AgAsSe [No. 62] by r2SCAN+rVV10 => unit cell volume 301.1 Å³, number of atoms in the cell 12
TiW2 [P-3m1] by AM05 => unit cell volume 46.24 Å³, number of atoms in the cell 3, volume per atom 15.41 Å³
La₂Ir₂Ga₃ [No. 12] by HISS+SOC => unit cell volume 287.7 Å³, number of atoms in the cell 14
EuIrGaSn [No. 38] by DFT-LDA => unit cell volume 322.4 Å³, number of formula units Z 4
AuNiO₂ [No. 166] by SevenNet-0 (machine-learned potential) => unit cell volume (hexagonal axes, Z = 3) 144.7 Å³
Rh3Ni5 [I-4m2] by PET-OMat-S (machine-learned potential) => unit cell volume 194.2 Å³, number of formula units Z 2
VSiO2 [R-3m] by DFT (PBEsol) => unit cell volume (hexagonal axes) 114.3 Å³, number of atoms in the cell 12
Fe₃Co₃Pt₄ [No. 156] by r2SCAN meta-GGA => unit cell volume (10 atoms) 133.1 Å³